Calculated properties

ordered Mg$_{0.25}$Zn$_{0.75}$S (P$\bar{4}$3m) was studied in LDA (remark: doubtful: it includes the strain energy of another functional's geometry), where its enthalpy of mixing ΔH$_{mix}$ from the F$\bar{4}$3m end members ZnS and MgS equals 12.72 meV atom⁻¹.